DFT results

We ran r²SCAN+rVV10 on KSb in P4$_{2}$, No. 77 and found that its unit cell volume is 606.6 Å³ and its number of formula units Z is 8.
We ran mBEEF on K2NaInI4 in P2/m and found that its unit-cell volume is 342.8 Å³ and its number of formula units Z is 1.
When MgZnSe$_{2}$ in R$\bar{3}$m, No. 166 is calculated with DFT-LDA, the unit cell volume (hexagonal axes) is 223.9 Å³ and the number of formula units Z is 3.
We ran MACE-MPA-0 (machine-learned potential) on ZnGeO$_{3}$ in Ibam, No. 72 and found that its cell volume V (Z = 8) is 585.4 Å³ and its volume per atom is 14.63 Å³.
We ran r²SCAN+rVV10 on CaGe$_{3}$S$_{4}$ in Pm, No. 6 and found that its volume of the conventional unit cell is 165.2 Å³ and its number of formula units Z is 1.
When In$_{3}$AlP$_{4}$ in Amm2, No. 38 is calculated with MACE-MPA-0+D3(BJ) (machine-learned potential), the unit-cell volume is 389.8 Å³, the number of formula units Z is 2 and the volume per atom is 24.36 Å³.
We ran DFT-LDA on Hf$_{6}$WSi in Pm$\bar{3}$, No. 200 and found that its unit cell volume (8 atoms) is 148.8 Å³.
When HgGaAlSiAs$_{4}$ in I$\bar{4}$, No. 82 is calculated with r²SCAN+rVV10, the conventional cell volume is 369.8 Å³ and the number of atoms in the cell is 16.